Computed values

monoclinic CsAuSe2O8 in C2/m by r²SCAN shifted to the HSE06 gap -> refractive index n (λ → ∞) 1.84, ε_∞ 3.38, real part of the complex refractive index at 589 nm 1.89, double refraction at long wavelengths 0.219, birefringence at 589 nm 0.260, ν_d 21
cubic Mg4Li3NaF12 in Im-3 by r²SCAN shifted to the HSE06 gap -> refractive index n (λ → ∞) 1.37, ε_∞ 1.88, real part of the complex refractive index at 589 nm 1.38, ν_d 120, threshold energy for direct absorption of 1 per micrometer 9.72 eV, calculated excess of the optical onset over the energy gap 0.08 eV
rhombohedral Eu2TeBr2 in R-3m by r²SCAN+rVV10 shifted to the HSE06 gap -> refractive index n (λ → ∞) 2.13, ε_∞ 4.52, real part of the complex refractive index at 589 nm 2.37, double refraction at long wavelengths 0.112, birefringence at 589 nm 0.232, threshold energy for direct absorption of 1 per micrometer 2.40 eV
monoclinic C18H14ClNO3 in P21 by r²SCAN+rVV10 shifted to the HSE06 gap -> refractive index n (λ → ∞) 1.77, ε_∞ 3.13, real part of the complex refractive index at 589 nm 1.81, double refraction at long wavelengths 0.121, birefringence at 589 nm 0.130, ν_d 24
trigonal MgGeTeO6 in P-31c by r²SCAN shifted to the HSE06 gap -> refractive index n (λ → ∞) 1.84, ε_∞ 3.38, real part of the complex refractive index at 589 nm 1.86, double refraction at long wavelengths 0.082, birefringence at 589 nm 0.085, ν_d 51
tetragonal Ca4AsPO in I4mm by r²SCAN shifted to the HSE06 gap -> refractive index n (λ → ∞) 2.56, ε_∞ 6.53, real part of the complex refractive index at 589 nm 2.89, double refraction at long wavelengths 0.077, birefringence at 589 nm 0.220, threshold energy for direct absorption of 1 per micrometer 2.25 eV
tetragonal Cr2Sr2CsF11 in I4/mmm by r²SCAN+U shifted to the HSE06 gap -> refractive index n (λ → ∞) 1.49, ε_∞ 2.22, real part of the complex refractive index at 589 nm 1.50, double refraction at long wavelengths 0.002, birefringence at 589 nm 0.002, ν_d 79
Rb4IrO4 in I4/m by r²SCAN shifted to the HSE06 gap -> refractive index n (λ → ∞) 1.89, ε_∞ 3.56, real part of the complex refractive index at 589 nm 1.97, double refraction at long wavelengths 0.234, birefringence at 589 nm 0.277, threshold energy for direct absorption of 1 per micrometer 2.46 eV
monoclinic SnMnKCl5 in C2/c by r²SCAN+U+rVV10 shifted to the HSE06 gap -> refractive index n (λ → ∞) 1.83, ε_∞ 3.34, real part of the complex refractive index at 589 nm 1.89, double refraction at long wavelengths 0.026, birefringence at 589 nm 0.028, ν_d 19
cubic ZrCa6Se8 in Fm-3m by r²SCAN+rVV10 shifted to the HSE06 gap -> refractive index n (λ → ∞) 2.36, ε_∞ 5.55, real part of the complex refractive index at 589 nm 2.54, threshold energy for direct absorption of 1 per micrometer 2.58 eV, calculated excess of the optical onset over the energy gap 0.08 eV, threshold energy for direct absorption of 10 per micrometer 3.11 eV
monoclinic Ti4FeSr5O15 in C2/m by r²SCAN+U shifted to the HSE06 gap -> refractive index n (λ → ∞) 2.32, ε_∞ 5.38, real part of the complex refractive index at 589 nm 2.55, double refraction at long wavelengths 0.135, birefringence at 589 nm 0.299, threshold energy for direct absorption of 1 per micrometer 1.93 eV
orthorhombic manganese(II) selenate in Pmn21 by r²SCAN+U shifted to the HSE06 gap -> refractive index n (λ → ∞) 1.82, ε_∞ 3.31, real part of the complex refractive index at 589 nm 1.85, double refraction at long wavelengths 0.059, birefringence at 589 nm 0.062, ν_d 40